First-principles data

At the LDA level, ordered AlP0.5As0.5 (11-20) (R-3m, rhombohedral) (t_film = 5.4 Å) (remark: doubtful: it includes the strain energy of another functional's geometry) shows a surface energy of 1.09 J/m^2. According to r2SCAN with HSE06 band edges, Mg on Cu's site in Sr9Cu2Zn4O14 (C2/m) (in the growth that favours it most) (remark: further charges may be stable) has a ΔHf (EF = E_VBM + Eg/2) of 2.30 eV. At the r2SCAN level, AcRuO4Br (C2/m, monoclinic) shows an effective hole mass parallel to b of 3.4 m_e and a mh* (∥ c) of 9.0 m_e. According to r2SCAN, ordered Zn0.5Hg0.5S (Pmc2_1, orthorhombic) has a harmonic mean of the directional hole effective masses of 0.308 m_e and an E_mix (ref. ZnS and HgS, both P63mc) of 12.34 meV/atom. At the r2SCAN level, MgSbTe2Br (C2/m, monoclinic) (at the lattice parameters of MgSbSe2Br) shows a minimum optical phonon frequency ω_min at the Γ point (imaginary modes negative) of 41.55 cm^-1. According to r2SCAN shifted to the HSE06 gap + spin-orbit coupling, Rb2LiSbF6 (Fm-3m, cubic) has a direct-transition absorption onset at α = 10 × 10⁴ cm⁻¹ of 5.61 eV, a linear absorption coefficient (direct transitions, 589 nm) of 0.00 per μm and a η_max of an ideal 0.5 μm thick solar cell (direct transitions only) of 0.0 %. At the r2SCAN+rVV10 level, Mg10P4N13F (Cm, monoclinic) shows a formation energy from the elements of -1.25 eV per atom. At the r2SCAN+rVV10 level, CsRb2Au3Sb2 (R-3m, rhombohedral) shows a distance to the convex hull of 0.0 meV/atom, an energy of cohesion of 2.97 eV per atom, a crystallographic density Dx of 7.14 g cm⁻³ and a formation energy per atom including spin-orbit coupling of -0.527 eV per atom. At the HSE06 + spin-orbit coupling level, hole transport in ordered Sr0.75Ca0.25O (Pm-3m, cubic) shows a maximum S²σ/τ at 300 K of 36 ×10¹⁰ W/(m K² s), a maximum S²σ/τ at 600 K of 95 ×10¹⁰ W/(m K² s) and a maximum S²σ/τ at 900 K of 140 ×10¹⁰ W/(m K² s). At the r2SCAN+rVV10 shifted to the HSE06 gap level, Au(SeO3)Cl (P-1, triclinic) shows a refractive index n (λ → ∞) of 2.13, an electronic contribution to the dielectric constant of 4.52, a n at 589 nm of 2.23, a long-wavelength birefringence of 0.358, a birefringence Δn at 589 nm of 0.440 and an Abbe value of 12. At the r2SCAN level, V6MoMn (P4/mmm) shows a formation energy from the elements of -0.06 eV per atom. According to r2SCAN, ordered Ga0.5Al0.5BSb2 (Pmm2, orthorhombic) (biaxially strained by +1% in the (001) plane) has a minimum optical phonon frequency ω_min at the Γ point (imaginary modes negative) of 70.23 cm^-1.